* In$_3$SbS$_6$ in P2$_1$/m, No. 11, 121Sb Mössbauer resonance: r²SCAN+rVV10 chemical isomer shift of antimony with respect to InSb -7.18 mm/s, eQV_zz(Sb) 6.72 mm/s, EFG V$_{zz}$ (Sb) -15.3 ×10²¹ V/m², quadrupole asymmetry parameter for antimony 0.04